Simulation summary

TiPt2S6 in C2/m by r²SCAN (remark: doubtful: it includes the strain energy of another functional's geometry) => ΔE_f -0.78 eV atom⁻¹
CaFe4As3 in Pnma, No. 62 by r²SCAN => unscreened Drude ħω_p 1.69 eV, minimum Drude plasma frequency over polarization directions 1.15 eV, lowest plasmon energy 17.39 eV, opaque-surface solar absorptance α_sol 50 %, T_lum (film thickness 10 nm) 34 %, width of the hyperbolic region 0.00 eV
Pd5AgSe in P4/mmm, No. 123 by GAM => mean atomic volume 17.4 Å^3/atom
rutile SnO2, Al_i migration, q=+3 by CCSD(T) embedded in RPA+ (remark: this method missed its lab check) => migration barrier along [0 0 1] 0.23 eV
BiAmO3 in C2/m, No. 12 by r²SCAN => electron effective mass along [010] 3.2 m0, electron m* at 3° relative to the c axis 4.4 m0, electron eff. mass (3° off the (100) normal) 25 m0
Sr3Sn5 in Cmcm, No. 63, (110) face by r²SCAN => E_vac − E_F 3.23 eV
amorphous Si21Te79 by r²SCAN (remark: a learned potential made the glass) => static relative permittivity ε_r 19.282
Zn6HfO8 in Fm-3m, No. 225 by r²SCAN (remark: without LO-TO splitting) => top zone-centre optical mode 654 cm-1
TiSi2(010) [Cmcm] on a Ca(100) [Fm-3m] substrate by r2SCAN+rVV10 => work of separation W_sep 2.33 J/m2, minimum interfacial distance 2.89 angstrom, Φ(TiSi2) − Φ(Ca) 2.46 eV
Rb2CuTaTe4 in Fddd, No. 70 by r2SCAN+rVV10 => mass density 5.33 g/cm³, energy above the lowest-energy combination of other phases 7 meV per atom, cohesive energy 3.76 eV atom⁻¹
Ba3Ir2H12 in P-3m1, No. 164 by r²SCAN => energy above the hull (EAH) 0.0 meV per atom, cohesive energy 3.52 eV atom⁻¹, mass density 5.81 g/cm³, formation enthalpy with spin-orbit coupling -0.674 eV atom⁻¹
rock-salt PbSe in Fm-3m, Bi on Pb's site, in the growth that favours it most by r2SCAN+rVV10 with HSE06 band edges (remark: further charges may be stable) => defect formation energy of the +1 charge state for E_F at the valence band edge -0.38 eV, defect formation energy of the 0 charge state for E_F at the valence band edge 0.34 eV
Ti3Rh4Cu in R-3m, No. 166 by r²SCAN => electric field gradient V_zz at Cu -0.28 ×10²¹ V/m², asymmetry parameter η of the Cu EFG tensor 0.00, Cu quadrupolar coupling magnitude 1.51 MHz, Cu NQR frequency ν_NQR (highest line) 0.755 MHz
MnHfSnO6 in P42nm, at 600 K by r2SCAN+U => single-grain lattice thermal conductivity κ_l (a axis, 100 nm grain) 5.1 W/mK, b-axis κ_ph within one 100 nm crystallite 5.1 W/mK, single-grain lattice thermal conductivity κ_l (c axis, 100 nm grain) 4.1 W/mK
Al2C in P63/mmc, No. 194 by r²SCAN => magnetic moment 0.00 Bohr magnetons per atom
R-Nb2O5 in C2/m, No. 12, ε_[010] = -2%, uniaxial by LDA => strain energy E_s 4.093 meV per atom, uniaxial stress (tension positive) -4.523 GPa
triclinic BiNiO3, at T = 300 K by r2SCAN+U => ω at 50% κ_ph accumulation (100 nm grains) 53 cm-1, ω at 90% κ_ph accumulation (100 nm grains) 224 cm-1
Cs2SbF8 in C2/m, No. 12 by HSE => maximum absolute site-projected moment within F spheres 0.48 Bohr magnetons
Li3FeF6 in Pna21 by r2SCAN+U => elastic constant C44 38.4 GPa, elastic constant C55 27.9 GPa, elastic constant C66 31.2 GPa
AgIn3 in R-3m, No. 166 by r²SCAN => mass density 7.95 g/cm³, energy above the lowest-energy combination of other phases 59 meV per atom, cohesive energy 2.51 eV atom⁻¹, DOS at E_F 0.34 per eV per atom
C14H6N2O4 in P-1 by r2SCAN+rVV10 => m_e* at 4° from [110] 0.95 m0, m_e* at 7° from [1−10] 1.5 m0, conduction-band effective mass at 2° from the normal to the (001) plane 15 m0
MgAlO(PO4) in P21/c, No. 14 by r²SCAN => shear elastic modulus 46.7 GPa, modulus of elasticity in tension 120 GPa, lateral contraction ratio ν 0.28, mass density 2.72 g/cm³, incompressibility K 89.5 GPa, A_U 0.44; vs measured: MgAlO(PO4) (α, monoclinic): density = 2.708 g/cm³ (298 K, calculated from X-ray cell)
Ge(100) [Fd-3m] on a ZnSiAs2(100) [I-42d] substrate, coincidence cell 3 by r2SCAN+rVV10 => ideal work of separation 1.53 J/m2, minimum distance across the interface 2.36 angstrom, interfacial dipole shift 0.11 eV
K2Pb(SeO4)2 in R-3m, No. 166 by r²SCAN => K 3p orbital occupancy per atom 6.0, potassium 3p band centre (filled states only, valence band top at zero) -11.08 eV, Pb 6s orbital occupancy per atom 1.9, lead 6s band centre (filled states only, valence band top at zero) -5.02 eV, Pb 6p orbital occupancy per atom 0.8, lead 6p band centre (filled states only, valence band top at zero) -2.97 eV
AgMg2AlS4 in I-42m, No. 121 by r²SCAN => ΔE_f -1.29 eV atom⁻¹
chalcopyrite CdSiAs2 in I-42d, Rh substituting for Cd, 1 in 8 by r2SCAN+D3(BJ) => calculated largest energy gap near the Fermi level 0.357 eV, calculated occupied-unoccupied gap 0.000 eV; vs measured: undoped CdSiAs2 (chalcopyrite, I-42d): band gap = 1.55 eV (298 K, direct)
Ba3Sn2VO9 in C2/m, No. 12 by r2SCAN+U => largest sphere-integrated spin magnetic moment 0.81 Bohr magnetons
LiAlO2 in Pna21, No. 33 by r²SCAN => B_0 100 GPa
Eu4Sn3S2Te5 in Cm, No. 8 by GGA-PBEsol => mass density 6.614 g/cm³, avg. NN distance r_NN 3.003 angstrom, lattice parameter along the a axis 19.16 angstrom, b lattice parameter 4.353 angstrom, c lattice constant 10.81 angstrom, lattice parameter β (conventional cell) 111.9 deg
ScCuS2 in R-3m, No. 166 by r2SCAN+D3(BJ) (remark: doubtful: it includes the strain energy of another functional's geometry) => ΔE_f -1.45 eV atom⁻¹
ordered SrAg2In0.5Al1.5 in P-4m2, No. 115 by r²SCAN => orbital-resolved DOS at E_F for Sr 4d (eV⁻¹ per Sr atom) 0.58, orbital-resolved DOS at E_F for Ag 4d (eV⁻¹ per Ag atom) 0.064, orbital-resolved DOS at E_F for In 5s (eV⁻¹ per In atom) 0.045, orbital-resolved DOS at E_F for In 5p (eV⁻¹ per In atom) 0.52, orbital-resolved DOS at E_F for Al 3p (eV⁻¹ per Al atom) 0.66
GaTeSiAs, 2D sheet by HSE12 => calculated band gap 2.20 eV